Q: What does GGA-PBEsol give for Ga₂Ge₃La₄Si₃ (space group C2)?
A: The unit cell volume is 530.7 Å³ and the number of atoms in the cell is 24.

Q: What does MACE-MPA-0 (machine-learned potential) give for barium vanadium manganese phosphide (BaVMnP₂) (space group C2)?
A: The unit cell volume (30 atoms) is 594.7 Å³.

Task: estimate the HSE result for Br₅Cs₂HfI (space group I4mm).
Answer: unit cell volume 719.7 Å³, number of atoms in the cell 18 and volume per atom 39.98 Å³

Q: What does HSE give for ordered Ba₀.₅Sr₀.₅Cl₂ (space group P4/mmm)?
A: The unit cell volume (6 atoms) is 185.1 Å³.

Q: What does SevenNet-l3i5 (machine-learned potential) give for Ag₂AsLi₂Sb₃Sn₂ (space group Fmm2)?
A: The unit cell volume is 1094 Å³, the number of formula units Z is 4 and the volume per atom is 27.35 Å³.

Task: estimate the r²SCAN result for Al₂PSb (space group P1).
Answer: unit cell volume 394.3 Å³ and number of formula units Z 4

Task: estimate the r²SCAN result for intermetallic LaNi₄Ru (space group P-62m).
Answer: unit cell volume (Z = 3) 264.6 Å³

Q: What does r²SCAN give for CuIn₅S₈ thiospinel?
A: The unit cell volume is 1235 Å³ and the number of atoms in the cell is 56.

Task: estimate the r²SCAN result for SmAlO3 (space group Pnma).
Answer: unit cell volume (20 atoms) 208.8 Å³

Task: estimate the GGA-PBE result for intermetallic HfCoGa₅ (space group P4/mmm).
Answer: unit cell volume (7 atoms) 113.6 Å³

Q: What does r²SCAN give for intermetallic Ta₇W (space group Cmmm)?
A: The unit cell volume (Z = 2) is 284.8 Å³ and the volume per atom is 17.80 Å³.

Q: What does MACE-MPA-0 (machine-learned potential) give for lanthanum molybdenum oxide (La₂Mo₄O₁₅) (space group P2₁/c)?
A: The unit cell volume (Z = 4) is 1296 Å³.

Task: estimate the r²SCAN result for silver ruthenium oxide (Ag₂RuO₄) (space group Pnma).
Answer: unit cell volume (Z = 4) 362.9 Å³ and volume per atom 12.96 Å³

Q: What does HSE give for BaGa2O4 (space group P6322)?
A: The unit cell volume (14 atoms) is 224.2 Å³ and the volume per atom is 16.01 Å³.

Q: What does r²SCAN give for PdS₂Te₂Zr (space group P2/m)?
A: The unit cell volume is 145.1 Å³ and the number of formula units Z is 1.

Q: What does PET-OMat-S (machine-learned potential) give for VBiO5 (space group C2/c)?
A: The unit cell volume is 465.0 Å³, the number of formula units Z is 4 and the volume per atom is 16.61 Å³.

Task: estimate the r²SCAN result for cesium copper oxide (Cs₃Cu₆O₈) (space group P2/m).
Answer: unit cell volume (Z = 1) 310.2 Å³

Q: What does CHGNet 0.3.0 (machine-learned potential) give for aluminum niobium oxide (AlNbO₄) (space group Cmmm)?
A: The unit cell volume is 127.9 Å³ and the number of atoms in the cell is 12.

Q: What does vdW-DF3-opt1 give for Al2Si (space group P4/nmm)?
A: The unit cell volume is 100.3 Å³ and the number of atoms in the cell is 6.

Task: estimate the r²SCAN result for strontium calcium tin selenide (Sr₂CaSnSe₄) (space group Cm).
Answer: unit cell volume 471.0 Å³ and number of atoms in the cell 16

Task: estimate the r²SCAN result for neodymium tin sulfide (Nd₂SnS₄) (space group I-42d).
Answer: unit cell volume (28 atoms) 646.2 Å³

Q: What does SevenNet-l3i5 (machine-learned potential) give for CSiO4 (space group F-43m)?
A: The unit cell volume is 323.7 Å³ and the number of formula units Z is 4.

Task: estimate the r2SCAN+rVV10 result for H₂IO₆Y (space group P2₁/c).
Answer: unit cell volume 227.6 Å³, number of formula units Z 2 and volume per atom 11.38 Å³

Q: What does r2SCAN+rVV10 give for BrNNa₂O₃ (space group Pnma)?
A: The unit cell volume is 451.4 Å³ and the number of atoms in the cell is 28.

Q: What does HSE give for yttrium bismuth nitride (Y₂BiN₂) (space group I4/mmm)?
A: The unit cell volume is 226.9 Å³ and the number of atoms in the cell is 10.

Task: estimate the r²SCAN result for calcium vanadium oxide (CaV₂O₅) (space group Pmmn).
Answer: unit cell volume 199.2 Å³, number of formula units Z 2 and volume per atom 12.45 Å³

Q: What does GGA-PBEsol give for praseodymium magnesium nickel oxide (Pr₂MgNiO₆) (space group P2₁/c)?
A: The unit cell volume is 223.0 Å³ and the number of formula units Z is 2.

Task: estimate the HSE result for iridium germanide (IrGe₂) (space group Pnnm).
Answer: unit cell volume (6 atoms) 101.8 Å³

Task: estimate the r²SCAN result for magnesium thorium nitride (MgThN₂) (space group Pmmn).
Answer: unit cell volume (Z = 2) 126.9 Å³

Task: estimate the PET-OMat-S (machine-learned potential) result for intermetallic Hf₆FeNi (space group I4/mmm).
Answer: unit cell volume 302.1 Å³, number of atoms in the cell 16 and volume per atom 18.88 Å³

Q: What does SevenNet-l3i5 (machine-learned potential) give for rubidium cesium lead arsenide (RbCsPb₂As₂) (space group C2/m)?
A: The unit cell volume (12 atoms) is 451.8 Å³.

Q: What does r²SCAN give for manganese nickel gold nitride (MnNi₂AuN) (space group P4/mmm)?
A: The unit cell volume is 58.09 Å³ and the number of formula units Z is 1.